Calculated properties

Crystal & Theory & Remark & Result \\
\hline
film of Pm-3m PrCd (110) on P6/mmm TaB2 (10-11) & r²SCAN+rVV10 & - & work of separation 2.45 J/m²; shortest distance across 2.48 Å; contact potential -1.31 eV \\
film of Pm-3m Ti3AlN (110) on Pnma LaRhO3 (001) & r²SCAN+rVV10 & this method failed a lab check: work of separation & work of separation 5.29 J/m² \\
film of R-3m Bi2Te3 (0001) on P-3m1 La2O3 (0001) & r²SCAN+rVV10 & - & work of separation 0.301 J/m²; shortest distance across 3.22 Å; interface dipole 0.107 eV \\
film of Pa-3 PdSb2 (100) on Fm-3m HfC (100) & r²SCAN+rVV10 & - & work of separation 1.38 J/m²; shortest distance across 2.25 Å; contact potential 0.342 eV \\
film of R32 Ni3Se2 (10-11) on Pna2_1 CdP2 (100) & r²SCAN+rVV10 & this method failed a lab check: work of separation & work of separation 0.701 J/m² \\
Pm-3m FeCo(110) on P63/mmc Ta4AlC3(0001) & r²SCAN+rVV10 & - & work of separation 5.04 J/m²; shortest distance across 2.50 Å; contact potential 0.29 eV \\
film of F-43m ZnSe (110) on I-42d CuGaS2 (101) & r²SCAN+rVV10 & - & work of separation 0.620 J/m²; shortest distance across 2.32 Å; interface dipole -0.0360 eV \\
film of P4/nmm BaHBr (001) on Fm-3m CaTe (100) & r²SCAN+rVV10 & - & work of separation 0.68 J/m²; shortest distance across 2.90 Å; interface dipole 0.12 eV \\
film of I4/m Hf5Te4 (100) on I-42d MgGeP2 (100) & r²SCAN+rVV10 & this method failed a lab check: work of separation & work of separation 1.19 J/m² \\
film of Fm-3m MgSe (100) on Pa-3 FeS2 (100) & r²SCAN+rVV10 & - & work of separation 1.14 J/m²; shortest distance across 2.49 Å; interface dipole -0.759 eV \\
film of Pm-3m BaZrO3 (110) on F-43m BAs (110) & r²SCAN+rVV10 & - & work of separation 1.48 J/m²; shortest distance across 1.42 Å; interface dipole -2.54 eV \\
film of P6_3/mmc AuSn (0001) on P4_2/nmc ZrO2 (100), coincidence cell 4 & r²SCAN+rVV10 & this method failed a lab check: work of separation & work of separation 0.836 J/m² \\
Fm-3m K2Pt(110) on Pm-3m BaSnO3(110) & r²SCAN+rVV10 & - & work of separation 1.39 J/m²; shortest distance across 2.47 Å; interface dipole -2.49 eV \\
film of P4_2/nmc HgI2 (001) on P6_3mc BeO (10-10) & r²SCAN+rVV10 & - & work of separation 0.324 J/m²; shortest distance across 3.02 Å; interface dipole -0.490 eV \\
film of I4/mcm W2B (211) on Im-3m Ta (110) & r²SCAN+rVV10 & - & work of separation 6.05 J/m²; shortest distance across 2.24 Å; contact potential -0.11 eV \\
Fm-3m HfC(100) on Fm-3m Au(111), fit 2 & r²SCAN+rVV10 & - & work of separation 2.02 J/m²; shortest distance across 2.22 Å; contact potential -0.993 eV \\
film of I4_1/amd ScVO4 (100) on I4_1/amd HfSiO4 (100) & r²SCAN+rVV10 & - & work of separation 2.07 J/m²; shortest distance across 2.10 Å; interface dipole -0.175 eV \\
film of R32 Ni3S2 (10-11) on P2_13 CoSi (100) & r²SCAN+rVV10 & - & work of separation 1.98 J/m²; shortest distance across 2.18 Å; contact potential 0.137 eV \\
film of F-43m TmNiSb (110) on P6_3/mmc MoTe2 (0001) & r²SCAN+rVV10 & - & work of separation 0.769 J/m²; shortest distance across 2.51 Å; interface dipole -0.448 eV \\
P21/c Pd7Se2(10-1) on P63/mmc Pt2B(0001) & r²SCAN+rVV10 & - & work of separation 2.97 J/m²; shortest distance across 2.48 Å; contact potential -0.50 eV \\
film of P-3m1 TiSe2 (0001) on F-43m BeTe (100) & r²SCAN+rVV10 & this method failed a lab check: work of separation & work of separation 0.411 J/m² \\
film of P6_3/mmc WSe2 (0001) on F-43m InP (111)A, coincidence cell 3 & r²SCAN+rVV10 & - & work of separation 0.373 J/m²; shortest distance across 3.30 Å; interface dipole -0.266 eV \\
film of P6_3/mmc Ti2AlN (0001) on Ibam SiS2 (100) & r²SCAN+rVV10 & this method failed a lab check: work of separation & work of separation 2.74 J/m² \\
film of Pm-3m VIr3 (110) on R3m GeTe (11-20) & r²SCAN+rVV10 & this method failed a lab check: work of separation & work of separation 3.02 J/m² \\